Task: estimate the r2SCAN result for Au<sub>8</sub>Al<sub>2</sub>Bi (C2/m).
Answer: Au 5d projected DOS at the Fermi level (states/eV per Au atom) 0.071, Al 3p projected DOS at the Fermi level (states/eV per Al atom) 0.28, Bi 6s projected DOS at the Fermi level (states/eV per Bi atom) 0.023 and Bi 6p projected DOS at the Fermi level (states/eV per Bi atom) 0.53

Task: estimate the r²SCAN with HSE06 band edges result for nitrogen at the sulfur position in CuInHfS<sub>4</sub> (Imma) (Wyck. 8h, x/a = 0, y/b = 0.01, z/c = 0.25).
Answer: E(−/+) - E<sub>VBM</sub> 0.14 eV and E<sub>CBM</sub> - E(−/+) 1.16 eV

Task: estimate the HSE06 result for Cu3Au-type CrPt<sub>3</sub>.
Answer: D(E) averaged from about 0.4 eV below to about 0.4 eV above E<sub>F</sub> 0.786 states/eV per atom, spin polarization around the Fermi energy 56.88 % and largest atomic spin magnetic moment 3.422 μB
As measured, CrPt3 (Pm-3m) has an ordered moment of 2.22 μB (for Cr, 300 K, ordered alloy).

Task: estimate the r2SCAN result for Mn3InC (Pm-3m).
Answer: E<sub>f</sub> -0.11 eV atom⁻¹

Task: estimate the r2SCAN result for NiPt<sub>3</sub>Zn (C2/m).
Answer: ρλ along the worst axis 15.8 ×10⁻¹⁶ Ω m² and transport spin polarization 46 %

Q: What does r²SCAN+rVV10 give for NH4NaPO3F·H2O (Pc)?
A: The electron effective mass m<sub>e</sub>* at 8° from a is 0.52 mₑ, the electron mass 8° off the ab-plane normal is 0.53 mₑ and the electron effective mass along the b axis is 0.54 mₑ.

Task: estimate the r2SCAN result for Cu<sub>2</sub>MoO<sub>5</sub> (C2/m) (300 K).
Answer: median v<sub>g</sub> (heat carriers, lowest-κ direction) 1.7 km/s and median heat-carrier lifetime in the least thermally conductive direction 4.5 ps

Q: What does OFR2 give for hexagonal WC?
A: The D(E) averaged from about 0.4 eV below to about 0.4 eV above E<sub>F</sub> is 0.159 states/eV per atom.

Task: estimate the r²SCAN+rVV10 shifted to the HSE06 gap result for C<sub>4</sub>H<sub>7</sub>NO<sub>2</sub>S (P2<sub>1</sub>2<sub>1</sub>2<sub>1</sub>).
Answer: long-wavelength index of refraction 1.70, electronic contribution to the dielectric constant 2.89, refractive index at 589 nm 1.72, birefringence Δn at long wavelengths 0.033, double refraction for 589 nm light 0.034 and reciprocal dispersive power 51

Task: estimate the LDA result for Zr2Si2SeS (P4mm) (remark: doubtful).
Answer: energy relative to the composition-weighted average of ZrSiS and ZrSiSe in their P4/nmm forms 10.65 meV atom⁻¹

Q: What does HSE06+D3 give for As2Te3 (P21/c)?
A: The net magnetization is 0.00 μ_B/atom.

Task: estimate the r2SCAN result for CuGeAsS (R3m).
Answer: lowest zone-centre optic mode frequency (negative when imaginary) 66.33 cm^-1, Tr(κ<sub>L</sub>)/3 at room temperature 14.55 W/(m·K), phonon thermal conductivity perpendicular to the c-axis at room temperature 15.27 W/(m·K) and mean κ<sub>lat</sub> of the monoisotopic crystal at room temperature 14.81 W/(m·K)